r2SCAN gives Pd9ZnBi2 [P4/mmm] a number of electrons in occupied 6p states per Bi atom of 2.9 and a centroid of the occupied Bi 6p PDOS (E_F = 0) of -4.58 eV.
a dielectric-dependent hybrid + SOC gives SrZrO3/SrZr0.75Sn0.25O3 on KTaO3(001) a valence band offset of the first layer with respect to the second layer of 0.0727 eV, a computed E_g(first layer) of 5.90 eV and a computed E_g(second layer) of 6.43 eV.
HSE06 predicts that SrFeIrO5 [P-1] has a computed energy gap of 1.43 eV.
r2SCAN gives AgMn₅Pd₆ [#71] a computed energy gap of 0.00 eV.
r²SCAN + SOC gives Ga₂Te₃ [#44] (remark: The undoped crystal's own electrons and holes change the coefficient by 10 μV/K or more up to 10¹⁸ per cm³ at 600 K and up to 10¹⁹ at 900 K, and the second set's often at heavier doping and lower temperature too. Those values, of which some even have their sign reversed, hang on the gap, and on giving electrons and holes the same relaxation time. r2SCAN usually makes a gap too narrow. HSE06 gives these bands a gap of 0.92 eV) a Seebeck tensor component S_aa at 300 K without doping of -16 μV/K, a Seebeck tensor component S_aa at 600 K without doping of -12 μV/K, a Seebeck tensor component S_aa at 900 K without doping of -6 μV/K, a thermoelectric power of the undoped crystal parallel to the b axis at 300 K of -980 μV/K, a thermoelectric power of the undoped crystal parallel to the b axis at 600 K of -632 μV/K and a thermoelectric power of the undoped crystal parallel to the b axis at 900 K of -517 μV/K.
r²SCAN + SOC predicts that electrons in BaSrTe4 [P4/nbm] (remark: The undoped crystal's own electrons and holes change the coefficient by 10 μV/K or more up to 10¹⁸ per cm³ at 600 K and up to 10¹⁹ at 900 K, and the second set's often at heavier doping and lower temperature too. Those values hang on the gap, and on giving electrons and holes the same relaxation time. r2SCAN usually makes a gap too narrow. HSE06 gives these bands a gap of 0.94 eV) has a maximum PF/τ at 300 K with a Seebeck coefficient of at least 100 μV/K in magnitude of 36 ×10¹⁰ W/(m K² s).
r2SCAN gives NiPt₂Sc [#139] an optical dielectric constant (real part, 633 nm) of 4.8 and a dielectric loss factor ε″ at 633 nm wavelength of 23.
r2SCAN predicts that Au₅MgSr₁₂ [#71] has a density of states at the Fermi energy including spin-orbit interaction of 0.87 per eV per atom.
HSE06 + SOC gives double half-Heusler InNi₂SbTi₂ an electrical conductivity per relaxation time σ/τ of the undoped material at 300 K of 5.4e-05 ×10¹⁸ per Ω m s, an electrical conductivity per relaxation time σ/τ of the undoped material at 600 K of 0.052 ×10¹⁸ per Ω m s and an electrical conductivity per relaxation time σ/τ of the undoped material at 900 K of 0.63 ×10¹⁸ per Ω m s.
r2SCAN gives TbPdIn [P-62m] a modulus of rigidity of 25 GPa and a modulus of elasticity of 70 GPa.
r²SCAN+rVV10 shifted to the HSE06 gap gives Br₃I₄Nb₃S [#156] a computed E_onset − E_g of 0.00 eV, an E_onset (direct absorption, α = 10/μm) of 1.71 eV, an α at 589 nm (direct transitions only) of 11 per μm and an ideal solar cell efficiency for a 0.5 μm thick absorber with direct absorption only of 31.8 %.
r2SCAN predicts that Se_S (site 1 of 2) in Nb₂S [#12] (1 in 12) has a ΔE_sub of 0.59 eV.
PBEsol gives Be2Ge2PSbAs2 [P1] (P1 order with 58% unlike pairs) (remark: doubtful: it relaxed to a cell whose proportions differ from the given one's by over 8%) a V/N of 20.2 Å³ per atom.
r²SCAN+rVV10 gives an I₃PbTl(001) slab [#63] (half a layer of TlI termination above I) a surface energy of 0.24 J/m^2.
r²SCAN + SOC gives p-type carriers in AgPS [#62] (remark: The undoped crystal's own electrons and holes change the coefficient by 10 μV/K or more up to 10¹⁹ per cm³ at 600 K and up to 10²⁰ at 900 K, and the second set's often at heavier doping and lower temperature too. Those values, of which some even have their sign reversed, hang on the gap, and on giving electrons and holes the same relaxation time. r2SCAN usually makes a gap too narrow. HSE06 gives these bands a gap of 0.89 eV) a Seebeck coefficient at 300 K and a carrier concentration of 1e+18 cm⁻³ of 417 μV/K, a Seebeck coefficient at 300 K and a carrier concentration of 1e+19 cm⁻³ of 228 μV/K, a Seebeck coefficient at 300 K and a carrier concentration of 1e+20 cm⁻³ of 81 μV/K and a Seebeck coefficient at 300 K and a carrier concentration of 1e+21 cm⁻³ of 27 μV/K.
r2SCAN gives Ga₃Hf₃NiRh₂ [#189] a lightness in the CIE L*a*b* color space of 76, a CIELAB a* of 3, a color parameter b* of -2 and a chroma C* of 3.
r²SCAN+rVV10 with HSE06 band edges predicts that Ir on In's site in zinc-blende InAs [F-43m] (in the growth that favours it most) has a defect formation energy ΔH_D,q (q = +2, E_F = E_V) of 2.11 eV, a defect formation energy ΔH_D,q (q = +1, E_F = E_V) of 2.20 eV, a defect formation energy ΔH_D,q (q = 0, E_F = E_V) of 2.60 eV and a defect formation energy ΔH_D,q (q = -1, E_F = E_V) of 3.50 eV.
rVV10 predicts that C8H8O2Te2 [P-1] (+0.5% biaxial strain in the (001) plane) has a density of electronic states g(E) within roughly 0.4 eV on either side of the Fermi level of 0.098 states/eV per atom, a strain energy per atom of 0.043 meV/atom and an average in-plane stress (σ_xx + σ_yy)/2 (tensile > 0) of 0.128 GPa.
r²SCAN+rVV10 gives NbAu₂(101̄0) grown on Ni₂Si(101) a separation work of 4.43 J/m^2, a minimum distance across the interface d_min of 2.34 Å and a work function difference (film minus the substrate) of -0.94 eV.
HSE06+D3 gives H₃LiO₂ [#12] a mean nearest-neighbour distance of O of 0.985 Å.
r2SCAN gives Ag₂BaY [#123] a reflectance at a wavelength of 450 nm of 45 %, a reflectance at a wavelength of 550 nm of 38 %, a reflectance at a wavelength of 633 nm of 30 % and a reflectance at a wavelength of 650 nm of 30 %.
r2SCAN gives LaNbOP [#129] a lightness in the CIE L*a*b* color space of 68, a CIELAB a* of -4, a color parameter b* of -10 and a chroma C* of 11.
r²SCAN+rVV10 gives InSbSe₄ [#10] a B/G of 1.86, a speed of sound (longitudinal) of 3.11 km/s, a S-wave velocity V_S of 1.74 km/s, an average sound speed v_avg of 1.94 km/s, a Debye temperature T_D of 195 K and a κ_ph,min of 0.42 W/m·K.
r²SCAN+U predicts that Co₂H₃O₉P₃Pb [#8] has an E_above_hull of 14 meV/atom, a density of 4.50 g/cm³ and a heat of formation with spin-orbit effects included of -1.689 eV/atom.
r²SCAN+U gives FeVO₄·H₂O [#2] a highest phonon frequency ω_max of 3590 cm^-1, a highest zone-center longitudinal optical phonon frequency of 3590 cm^-1, a centroid of the phonon DOS of 675 cm^-1, a Debye temperature Θ_D based on the mean phonon frequency ⟨ω⟩ of 1295 K, a largest gap in the vibrational density of states (VDOS) of 1818 cm^-1 and an energy of zero-point lattice vibrations of 125.5 meV/atom.
PBEsol gives HgV [#221] (remark: not the ground state) a density of electronic states g(E) within roughly 0.2 eV on either side of the Fermi level of 1.508 states/eV per atom, an average electron speed at the Fermi level of 2.645 10⁵ m/s, a spin polarisation in the vicinity of the Fermi level of 13.81 %, a highest spin magnetic moment among all atomic sites of 1.731 Bohr magnetons and a ΔE (vs. P21/m phase) of 200.3 meV/atom.
r²SCAN+rVV10 predicts that H₂O₄Te [#14] has an E_f of -1.05 eV/atom.
r2SCAN predicts that BBaBiO₄ [#62] (at 600 K) has a median group velocity of heat-carrying phonons along the direction of lowest thermal conductivity of 1.4 km/s and a τ_median of heat carriers along the axis of smallest κ of 8.8 ps.
r2SCAN predicts that an AuBa₈IrPt₂(110) slab [#65] (half a layer of Ba termination above 2 Ba) has a vacuum work function of 2.20 eV.
r2SCAN predicts that Ag₃Zn₁₃ [#38] has a ħω_p of 7.73 eV, an rms Fermi velocity ⟨v_F²⟩^(1/2) of 10.5 ×10⁵ m/s, a ρλ of 9.40 ×10⁻¹⁶ Ω m², an ω_p,min of 7.57 eV, a maximum plasma frequency of 7.95 eV and a ρλ along the most favorable axis of 8.95 ×10⁻¹⁶ Ω m².
r²SCAN+U gives Cr₂Fe₃O₁₂Si₃ [#9] a magnetic polarization J of 1.05 T.
r²SCAN+U gives MnO₄Ta [#2] (at 600 K) a frequency ω at which the normalized cumulative κ_L reaches 50% of 69 cm^-1 and a frequency ω at which the normalized cumulative κ_L reaches 90% of 303 cm^-1.